Task: estimate the r²SCAN result for BaNd₂NiO₅ in #71.
Answer: T_MF (4f moments excluded) 253 K, paramagnetic Curie temperature θ_p with 4f moments omitted -238 K, spin-wave bandwidth 71 meV and highest magnon speed 41 km/s